Calculated properties

SrGa7 (space group P4/mmm) was studied in linear response in PBEsol, where its electron-phonon mass enhancement parameter λ equals 0.45.
Within linear response in r2SCAN, Zr4N3S (space group #194) is found to have an electron-phonon mass enhancement parameter λ of 0.59.